With rVV10, we obtain for FeMg2O6Ru (R3, rhombohedral) (23% unlike-species pairs, R3 ordering) (remark: doubtful) a magnetic moment of 0.43 μB per atom. Calculations on KLuTe2 (R-3m, rhombohedral) (at the lattice parameters of KGdTe2) with MACE-MPA-0 (machine-learned potential) yield an elastic constant C44 of 11.42 GPa, a Poisson's ratio (Hill average) of 0.236, a longitudinal speed of sound in a polycrystal of 2.687 km/s, a transverse speed of sound in a polycrystal of 1.580 km/s and an elastic Debye temperature of 156.5 K. Calculations on Rb2S4Sn2Sr (C2/m, monoclinic) ((001) in-plane biaxial strain of +1%) with DFT-r2SCAN yield a volume of 31.0 Å³ per atom. With DFT-PBEsol, we obtain for a (010) film of CrRh2 (t_film ≈ 14 Å, surface ∥ parent {10-10}_hex, Ir replacing the outermost Rh) a mean distance to the nearest neighbour of 2.600 Å, a height between the outermost atoms of 12.14 Å and a distance from a replaced site to the nearest atom of the rest of the film of 2.611 Å. Calculations on Ag2CrF8H2 (C2/m, monoclinic) with r2SCAN+U yield a states at the Fermi level of 0.26 per eV per atom. Calculations on an AlCu7(11-20) slab (R-3m, rhombohedral) (slab thickness = 5.2 Å) with DFT-r2SCAN yield a work function of 4.29 eV. Calculations on CoLa4Zn (F-43m, cubic) with DFT-r2SCAN yield a volume of 27.6 Å³ per atom. With r2SCAN+rVV10, we obtain for F8NiSn (P-1, triclinic) a bulk modulus of 36 GPa. Calculations on LiBeTiF7 (R3) with DFT-r2SCAN yield a bulk modulus of 14 GPa. Calculations on N at the O position (N_O) in As8HfO18 (C2/c, monoclinic) (site (0.05, 0.46, 0.15), multiplicity 8, Wyckoff letter f) with DFT-HSE06 yield a transition level above valence band (+1/0) of 1.41 eV, a transition level below conduction band (+1/0) of 3.73 eV, a transition level above valence band (0/-1) of 1.62 eV and a transition level below conduction band (0/-1) of 3.52 eV. Calculations on MgHg2S3 (Cm) with WC yield a volume of 24.7 Å³ per atom. With DFT-r2SCAN, we obtain for PtGe (C2/m) a mean Bader charge (Pt) of -0.66 e and a mean Bader charge (Ge) of 0.66 e.